DFT results

- Ge2ON2 (Imm2): r2SCAN E_hull 31 meV/atom, atomization energy per atom 4.66 eV/atom, crystal density 4.56 g/cm3
- C13H15CuN3O5 (Pc): r2SCAN+rVV10 stiffness matrix element C11 29.6 GPa, stiffness matrix element C12 9.6 GPa, stiffness matrix element C13 24.6 GPa, stiffness matrix element C22 22.2 GPa, stiffness matrix element C23 8.5 GPa, stiffness matrix element C33 36.8 GPa
- ordered Hf0.5Ti0.5Ir3 (P4/mmm): r2SCAN Drude plasma frequency 5.42 eV, Fermi-surface rms average of vF 4.76 ×10⁵ m/s, ρ0 × λ 8.80 ×10⁻¹⁶ Ω m², lowest Drude plasma frequency 5.29 eV, highest plasma frequency ωp in any direction 5.67 eV, resistivity × MFP along the best axis 8.12 ×10⁻¹⁶ Ω m²
- calcium tantalum oxide CaTa2O6 (Pnma), for T = 600 K: r2SCAN median speed of the phonons responsible for heat conduction along the easiest heat-flow direction 3.1 km/s, τ_median of heat carriers along the axis of largest κ 2.4 ps
- YSeO4F (C2/m): r2SCAN E_hull 0.0 meV/atom, atomization energy per atom 4.95 eV/atom, crystal density 4.04 g/cm3
- manganese cobalt boride MnCo3B2 (Fmm2): PBEsol+DMFT max. long-lived d moment (PM state) 1.962 Bohr magnetons, max. d-shell μ_inst 2.620 Bohr magnetons
- Mo-Pt-In compound MoPt9In2 (P4/mmm), copper on the platinum site (site 3 of 4), 1 in every 18 substituted: PBEsol density of states within about 0.4 eV of the Fermi energy 0.589 states/eV per atom
- Au-Ga compound Au4Ga3 (I4/mmm), constrained to the Au4Al3 lattice: HSE06 density of states within about 0.2 eV of the Fermi energy 0.191 states/eV per atom
- C12H12N2O2 (P21/c): r2SCAN+rVV10 hole eff. mass (4° from a) 10 m_e, effective hole mass parallel to b 36 m_e
- niobium sulfide NbS2 (R-3m): rev-vdW-DF2 density of states within about 0.2 eV of the Fermi energy 0.618 states/eV per atom, Fermi velocity averaged over the Fermi surface 4.227 10⁵ m/s
- mercury beryllium sulfide Hg3Be2S5 (R3m), uniaxially strained by -3% along [0001]: r2SCAN mean transverse normal strain 1.290 %
- lithium cobalt tungsten oxide Li2CoW2O8 (P-1): r2SCAN+U rms displacement u_rms of W along [100] at T = 298 K 0.061 Å, rms displacement u_rms of W along [010] at T = 298 K 0.061 Å, W c-axis RMS displacement at 298 K 0.063 Å, rms displacement u_rms of O along [100] at T = 298 K 0.080 Å, rms displacement u_rms of O along [010] at T = 298 K 0.081 Å, O c-axis RMS displacement at 298 K 0.083 Å